First-principles data

HfZrMnRu (space group P4mm) by r2SCAN → mean Bader atomic volume of hafnium 14.8 Å3, mean Bader atomic volume of zirconium 14.7 Å3, mean Bader atomic volume of manganese 18.6 Å3, mean Bader atomic volume of ruthenium 21.8 Å3
monoclinic K₃MnN₃ (space group C2/m) by r2SCAN → mean Bader atomic volume of potassium 19.6 Å3, mean Bader atomic volume of manganese 8.9 Å3, mean Bader atomic volume of nitrogen 18.7 Å3
orthorhombic Sc₅Ag₄Si₆ (space group Immm) by r2SCAN → mean Bader atomic volume of scandium 11.7 Å3, mean Bader atomic volume of silver 20.4 Å3, mean Bader atomic volume of silicon 20.7 Å3
rhombohedral LuZn₃GaO₆ (space group R3m) by r2SCAN → mean Bader atomic volume of lutetium 11.7 Å3, mean Bader atomic volume of zinc 10.5 Å3, mean Bader atomic volume of gallium 8.0 Å3, mean Bader atomic volume of oxygen 13.4 Å3
tetragonal YNbGe (space group I4/mmm) by r2SCAN → mean Bader atomic volume of yttrium 17.1 Å3, mean Bader atomic volume of niobium 18.3 Å3, mean Bader atomic volume of germanium 27.9 Å3
trigonal Ba₂AgSn₆ (space group P-3m1) by r2SCAN → mean Bader atomic volume of barium 28.3 Å3, mean Bader atomic volume of silver 23.9 Å3, mean Bader atomic volume of tin 31.1 Å3
hexagonal Hf₂Zr₃Ga₃ (space group P6₃/mcm) by r2SCAN → mean Bader atomic volume of hafnium 16.5 Å3, mean Bader atomic volume of zirconium 18.4 Å3, mean Bader atomic volume of gallium 24.1 Å3
trigonal Y₂Mg₃Au₄ (space group P-3m1) by r2SCAN → mean Bader atomic volume of yttrium 15.5 Å3, mean Bader atomic volume of magnesium 7.4 Å3, mean Bader atomic volume of gold 34.0 Å3
hexagonal Ni₂HfAl (space group P6₃/mmc) by r2SCAN → mean Bader atomic volume of nickel 17.9 Å3, mean Bader atomic volume of hafnium 13.5 Å3, mean Bader atomic volume of aluminum 7.5 Å3
monoclinic NbSeI₃ (space group C2/c) by r²SCAN+rVV10 → mean Bader atomic volume of niobium 14.2 Å3, mean Bader atomic volume of selenium 27.8 Å3, mean Bader atomic volume of iodine 42.3 Å3
monoclinic Ba₂Ag₂HfSe₅ (space group C2/m) by r²SCAN+rVV10 → mean Bader atomic volume of silver 20.8 Å3, mean Bader atomic volume of barium 26.1 Å3, mean Bader atomic volume of hafnium 13.9 Å3, mean Bader atomic volume of selenium 31.1 Å3
orthorhombic MoCo₂Rh (space group Cmcm) by r2SCAN → mean Bader atomic volume of molybdenum 12.9 Å3, mean Bader atomic volume of cobalt 10.9 Å3, mean Bader atomic volume of rhodium 15.3 Å3
orthorhombic Sr₂VMoO₆ (space group Cmme) by r²SCAN+U → mean Bader atomic volume of strontium 15.6 Å3, mean Bader atomic volume of vanadium 6.8 Å3, mean Bader atomic volume of molybdenum 9.9 Å3, mean Bader atomic volume of oxygen 12.3 Å3
Pd6AuIn2 (space group C2/m) by r2SCAN → mean Bader atomic volume of palladium 16.4 Å3, mean Bader atomic volume of gold 18.2 Å3, mean Bader atomic volume of indium 14.8 Å3
orthorhombic Tl₂SnTeSe₅ (space group Cmc2₁) by r²SCAN+rVV10 → mean Bader atomic volume of thallium 28.5 Å3, mean Bader atomic volume of tin 20.7 Å3, mean Bader atomic volume of tellurium 24.1 Å3, mean Bader atomic volume of selenium 31.8 Å3
monoclinic Ca₂Ag₃Cl₈ (space group C2/m) by r²SCAN+rVV10 → mean Bader atomic volume of silver 18.4 Å3, mean Bader atomic volume of calcium 13.1 Å3, mean Bader atomic volume of chlorine 30.4 Å3